DFT results

SrVO3 [P21/m, monoclinic] was studied in PET-OMat-S+D3(BJ) (machine-learned potential), where its cell volume (Z = 2) equals 153.6 Å³. Within r²SCAN, Na2NiP [P4/nmm, tetragonal] is found to have a cell volume (8 atoms) of 171.9 Å³. VSnO4 [Cmmm] was studied in HISS, where its cell volume (Z = 2) equals 127.5 Å³. perovskite erbium ferrite was studied in r2SCAN+U, where its cell volume (Z = 4) equals 221.2 Å³ and its volume per atom equals 11.06 Å³. Within GGA-PBE, Pb2SnTiO6 [P4/mmm, tetragonal] is found to have a cell volume of 132.0 Å³, a number of atoms in the cell of 10 and a volume per atom of 13.20 Å³. LiYCo6O8 [R3, rhombohedral] was studied in PBE+U, where its cell volume (hexagonal axes, 48 atoms) equals 532.3 Å³. Within PET-OMat-S (machine-learned potential), ordered Ta0.25Nb0.75N [C2/m, monoclinic] is found to have a cell volume (16 atoms) of 176.7 Å³. Within GGA-PBEsol, HfTa2Mn3 [P4/mmm, tetragonal] is found to have a cell volume of 85.52 Å³ and a number of formula units Z of 1. Within r²SCAN, NaTaO2 [R3m, rhombohedral] is found to have a cell volume (hexagonal axes, 12 atoms) of 131.2 Å³. Sc2GeO [P63/mmc] was studied in MACE-MPA-0 (machine-learned potential), where its cell volume (Z = 2) equals 123.7 Å³. ZrNbO4F [P2221, orthorhombic] was studied in HSEsol, where its cell volume equals 181.3 Å³, its number of formula units Z equals 2 and its volume per atom equals 12.95 Å³. LaScIr4 [F-43m, cubic] was studied in r²SCAN, where its cell volume equals 430.1 Å³, its number of formula units Z equals 4 and its volume per atom equals 17.92 Å³.